Computed values

Crystal & Symmetry & System & Theory & Result \\
\hline
Y2GeO5 & P21/c & holes & HSE06 with spin–orbit coupling & highest power factor over relaxation time (300 K) 14 ×10¹⁰ W/(m K² s); highest power factor over relaxation time (600 K) 18 ×10¹⁰ W/(m K² s); highest power factor over relaxation time (900 K) 19 ×10¹⁰ W/(m K² s) \\
K2(H6TeO6)(NO3)2·2H2O & P21/c & - & DFT (r2SCAN) & shear modulus 11.3 GPa; Young's modulus 29.2 GPa; Poisson ratio 0.29; density 2.44 g/cm³; hydrostatic bulk modulus 21.8 GPa; universal anisotropy index 1.7 \\
Ca2Rh2SiGeN2 & P4mm & 1 + 1 superlattice & DFT (LDA) & energy of formation -1.05 eV/atom \\
DyPt3B & P4mm & - & DFT (r2SCAN) & bulk modulus 198 GPa \\
Ag2C2O5 & P1 & - & DFT (r2SCAN) & vibrational free energy (50 K) 94 meV/atom; vibrational free energy (100 K) 90 meV/atom; vibrational free energy (200 K) 74 meV/atom; vibrational free energy (298 K) 52 meV/atom; vibrational free energy (600 K) -48 meV/atom; vibrational free energy (1000 K) -230 meV/atom \\
ZnGaAlTe4 & I-4 & - & r²SCAN+rVV10 shifted to the HSE06 gap & calculated onset above band gap 0.67 eV; onset of direct absorption at 10 per μm 2.82 eV; direct absorption at 589 nm 0.00 per μm; efficiency of an ideal solar cell 0.5 μm thick by direct absorption 7.8 % \\
orthorhombic CaZrO3 & Pnma & - & DFT (r2SCAN) & Fröhlich coupling α of the electrons 2.77; binding of the electrons' large polaron 213.6 meV; Fröhlich coupling α of the holes 3.85; binding of the holes' large polaron 304.6 meV; electronic permittivity behind the polarons 4.26 \\
Bi5Ru2O12 & C2/m & (20-1) surface & DFT (r2SCAN) & surface energy 0.45 J/m2 \\